First-principles data

Sr2Au (space group Pnma); r2SCAN; unit cell volume (Z = 4): 418.4 Å³
Al₂F₅Pd (space group No. 123); SevenNet-l3i5 (machine-learned potential); unit cell volume: 132.6 Å³; number of formula units Z: 1; volume per atom: 16.57 Å³
CaGeO3 perovskite (space group Pnma); vdW-DF-cx; unit cell volume: 208.8 Å³; number of formula units Z: 4
AlBiLaO₆Sc (space group No. 85); PBEsol; unit cell volume: 235.8 Å³; number of atoms in the cell: 20
AgBi₂IrO₆ (space group No. 146); r2SCAN; unit cell volume (hexagonal axes): 426.9 Å³; number of atoms in the cell: 30
Al₂Ba₂CaP₄ (space group No. 12); PET-OMat-S+D3(BJ) (machine-learned potential); unit cell volume: 436.7 Å³; number of formula units Z: 2
CaF₈Fe₂ (space group No. 97); PBE+U; unit cell volume (22 atoms): 298.1 Å³
Ba₂NO₃Re (space group No. 107); r2SCAN; unit cell volume (14 atoms): 221.3 Å³; volume per atom: 15.81 Å³
S₇SeSn₄ (space group No. 160); PET-MAD-S 1.6 (machine-learned potential); unit cell volume (hexagonal axes): 864.3 Å³; number of atoms in the cell: 36; volume per atom: 24.01 Å³
Pd₃S₂ (space group No. 155); MACE-MPA-0 (machine-learned potential); unit cell volume (hexagonal axes): 261.6 Å³; number of formula units Z: 3
1T-SSeSn; PBEsol+D3(BJ); unit cell volume: 67.27 Å³; number of formula units Z: 1
Ca3Zn7Ga4 (space group C2/m); r2SCAN; unit cell volume (Z = 2): 513.2 Å³